{"compound": "rocksalt rubidium bromide", "space_group": "Fm-3m", "method": "GGA-PBE", "unit cell volume (8 atoms) [Å³]": 346.2}
{"compound": "Y3Cu2In3", "space_group": "P-62m", "method": "GGA-PBEsol", "cell volume (Z = 1) [Å³]": 176.6}
{"compound": "ZrScTi2Ni8Ga4", "space_group": "I4/mmm", "method": "GGA-PBEsol", "volume of the conventional unit cell (32 atoms) [Å³]": 412.4, "volume per atom [Å³]": 12.89}
{"compound": "BiInS3", "space_group": "Pnma", "method": "r2SCAN+rVV10", "unit cell volume [Å³]": 453.2, "number of atoms in the cell": 20, "volume per atom [Å³]": 22.66}